First-principles data

Compound & Space group & System & Functional & Result \\
\hline
Rb$_3$KMg$_2$Cl$_8$ & #164 & - & HSE06 & calculated band gap 6.2 eV \\
Zn0.375Mg0.625GeP2 & I-42d & random alloy & r2SCAN & heat of formation -0.3 eV/atom \\